DFT results

DFT-LDA gives hexagonal AgH3Pd in No. 194 a volume of the unit cell of 90.50 Å³ and a number of atoms in the cell of 10.